Simulation summary

We ran DFT-r2SCAN on CaAl2O4 in P21/m and found that its net magnetic moment per formula unit is 0.00 μB.
We ran DFT-r2SCAN on VRh3Zn2 intermetallic in P4/mmm and found that its total spin moment is 0.00 μB per formula unit.
We ran DFT-r2SCAN on Zr2MoAl3 in R-3m and found that its net magnetic moment per formula unit is 0.34 μB.
When Nb4Cr2Ga5 intermetallic in Ibam is calculated with DFT-PBE, the net moment is 0.00 μB per formula unit.
When Nb4CrCN4 in I4mm is calculated with DFT-r2SCAN (remark: another spin order may be lower), the total spin moment per formula unit is 2.54 μB.
When cesium silver iodide (Cs2AgI3) in Pnma is calculated with HSEsol, the net moment is 0.00 μB per formula unit.
When titanite-type CaAlTaO5 is calculated with DFT-HSE06, the magnetic moment per formula unit is 0.00 μB.
We ran DFT-HSE06 on MgMnZn6 intermetallic in Amm2 (remark: another spin order may be lower) and found that its total magnetic moment is 3.58 μB per formula unit.
When sodium indium sulfide (NaInS2) in R-3m is calculated with DFT-r2SCAN, the total magnetic moment is 0.00 μB per formula unit.
When CdCl2-type NiCl2 in R-3m is calculated with DFT-r2SCAN, the total magnetic moment is 0.00 μB/formula unit.
We ran DFT-r2SCAN on Ni5Cu4Be4Ge in P4/mmm and found that its net moment per formula unit is 0.00 μB.
We ran DFT-r2SCAN on nickel gallium germanide (Ni2GaGe3) in C2221 and found that its total spin moment is 0.00 μB/formula unit.
We ran LDA+U on HgCoOSe in P3m1 (remark: not the ground state) and found that its magnetic moment is 2.75 μB per formula unit.
We ran DFT-r2SCAN on cubic lead hafnate and found that its magnetic moment is 0.00 μB/formula unit.
We ran DFT-r2SCAN on yttrium germanide (YGe3) in Cmcm and found that its total spin moment is 0.00 μB/formula unit.
We ran DFT-r2SCAN on YMn3Co2 intermetallic in Cmmm and found that its net moment per formula unit is 4.57 μB.
When TaFeNiAl intermetallic in I-4m2 is calculated with HISS (remark: another spin order may be lower), the net magnetic moment per formula unit is 2.0 μB.
When titanium vanadium oxide (TiVO4) in C2/c is calculated with DFT-PBE (remark: another spin order may be lower), the magnetic moment is 1.00 μB/formula unit.
When Ti4Cr2AlSn intermetallic in Pmmm is calculated with DFT-r2SCAN, the total spin moment per formula unit is 0.00 μB.
We ran r2SCAN+rVV10 on Mg12Sb3AsN4 in P4/mmm and found that its net moment is 0.00 μB per formula unit.
When lithium zinc manganese oxide (LiZn2Mn3O8) in R3m is calculated with DFT-PBE (remark: another spin order may be lower), the magnetic moment per formula unit is 8.01 μB.
We ran DFT-r2SCAN on Ba4YCuW2O12 in P4/mmm and found that its net moment is 0.00 μB/formula unit.
We ran DFT (LDA) on MnCoAl2 in P4/mmm and found that its magnetic moment is 2.12 μB per formula unit.
When copper zinc telluride (Cu3ZnTe4) in I-42m is calculated with DFT-r2SCAN, the magnetic moment is 0.00 μB/formula unit.